Q: What does GGA-PBEsol give for Cd₂SSe [P3m1]?
A: The volume of the conventional unit cell is 105.9 Å³ and the number of formula units Z is 1.

Task: estimate the r2SCAN+U result for MgMnScO4 [Cm].
Answer: cell volume V (126 atoms) 1423 Å³

Q: What does PBE0 give for Ba₂YInSe₅ (barium yttrium indium selenide) [Cmc2₁]?
A: The unit cell volume (36 atoms) is 1092 Å³ and the volume per atom is 30.33 Å³.

Task: estimate the r²SCAN result for Sr₂RuP (strontium ruthenium phosphide) [P4/nmm].
Answer: cell volume 256.0 Å³ and number of atoms in the cell 8

Task: estimate the GGA-PBEsol result for CoAsS [P213].
Answer: cell volume 166.2 Å³, number of formula units Z 4 and volume per atom 13.85 Å³

Task: estimate the GGA-PBE result for TbCo₈Si₃ (terbium cobalt silicide) [C2/c].
Answer: cell volume V 582.2 Å³ and number of atoms in the cell 48

Q: What does r2SCAN+U give for BaCoO2Cl [Cmcm]?
A: The cell volume is 413.6 Å³ and the number of atoms in the cell is 20.

Q: What does r²SCAN give for Cd₂HgZn₃O₆ (cadmium mercury zinc oxide) [P3m1]?
A: The cell volume is 168.3 Å³, the number of formula units Z is 1 and the volume per atom is 14.02 Å³.

Q: What does MACE-MPA-0 (machine-learned potential) give for V₄CN₃ [P3m1] (remark: doubtful: it relaxed to a cell whose proportions differ from the given one's by over 8%)?
A: The cell volume V (8 atoms) is 86.25 Å³.

Task: estimate the GGA-PBEsol result for NiAs-type CrAs [P63/mmc].
Answer: cell volume V (4 atoms) 61.24 Å³

Q: What does r²SCAN give for NaCo₂InS₄ (sodium cobalt indium sulfide) [P3̄m1]?
A: The volume of the unit cell is 157.4 Å³ and the number of atoms in the cell is 8.

Task: estimate the r²SCAN result for NbZrAg intermetallic [I4mm].
Answer: unit cell volume (6 atoms) 115.0 Å³

Task: estimate the r²SCAN result for Ni₅Pt₆ intermetallic [P1].
Answer: cell volume V 148.5 Å³ and number of atoms in the cell 11

Task: estimate the GGA-PBEsol result for Al2PSb [P3m1].
Answer: volume of the unit cell (4 atoms) 98.34 Å³

Task: estimate the GGA-PBEsol result for K2NiF4-type Rb2MgF4 [I4/mmm].
Answer: volume of the conventional unit cell (14 atoms) 225.9 Å³

Task: estimate the rev-vdW-DF2 result for PdPtSe₂S₂ [Pc].
Answer: cell volume V (Z = 2) 252.7 Å³

Q: What does PET-OMat-S (machine-learned potential) give for RuPt₅ intermetallic [Cmmm]?
A: The unit cell volume is 183.6 Å³, the number of atoms in the cell is 12 and the volume per atom is 15.30 Å³.

Task: estimate the r2SCAN+rVV10 result for AlZnSbTe [Pmn2₁].
Answer: volume of the unit cell (8 atoms) 229.2 Å³

Q: What does HSE give for Pt₄P₃N₅ [R3]?
A: The unit cell volume (hexagonal axes) is 411.9 Å³, the number of atoms in the cell is 36 and the volume per atom is 11.44 Å³.

Q: What does r²SCAN give for gallium antimonate (GaSbO₄) [Cmmm]?
A: The unit-cell volume is 129.2 Å³ and the number of formula units Z is 2.

Task: estimate the r²SCAN result for KIr₂As₂ (potassium iridium arsenide) [I4/mmm].
Answer: cell volume (Z = 2) 216.6 Å³

Q: What does RPBE give for InAl₁₁ intermetallic [Amm2]?
A: The unit-cell volume is 420.1 Å³ and the number of atoms in the cell is 24.

Task: estimate the r²SCAN result for Cu2HgIn2S5 [C2221].
Answer: volume of the unit cell (Z = 4) 883.6 Å³

Q: What does r²SCAN give for SnCdYSbO₇ [Imma]?
A: The cell volume V (Z = 4) is 555.7 Å³.